{"formula": "Zr₄NiCu", "sg": "Cmmm", "xc": "r2SCAN meta-GGA", "DOS at E_F [per eV per atom]": 0.56}